Simulation summary

InNaTe$_{2}$ (space group I4/mcm, tetragonal) / r2SCAN+rVV10 with independent particles and G0W0's gap, at 1064 nm / double refraction at 1064 nm (if that is longer than the direct-gap wavelength): 0.317 / index of refraction at λ = 1064 nm (if hν is below the direct bandgap): 2.86